1. W$_3$Nb$_3$Ta (Cmcm): PBEsol (remark: doubtful: it relaxed to a cell whose proportions differ from the given one's by over 8%) cell volume per atom 16.6 Å^3/atom
2. Ga$_2$Fr$_2$Sb$_2$O$_7$ (P-3m1): r²SCAN m$_h$ (∥ ab) 12 mₑ, hole mass parallel to the c-axis 29 mₑ
3. Zn$_3$Nb$_4$Y$_2$C$_3$ (C2/c): r²SCAN N_4d(E$_F$) of Y in states/(eV·Y atom) 0.49, N_4d(E$_F$) of Nb in states/(eV·Nb atom) 0.70, N_3d(E$_F$) of Zn in states/(eV·Zn atom) 0.014, N_2p(E$_F$) of C in states/(eV·C atom) 0.12
4. Ga$_6$AuAg$_2$Li$_3$O$_{12}$ (P-31m): r²SCAN cell volume per atom 10.4 Å^3/atom